DFT results

GaAl4Sb5 (space group Imm2) / r2SCAN meta-GGA / calculated E_P at the smallest direct gap: 10.71 eV
Zn8Te7Se (space group P-42m) / r2SCAN meta-GGA / calculated E_P at the smallest direct gap: 12.99 eV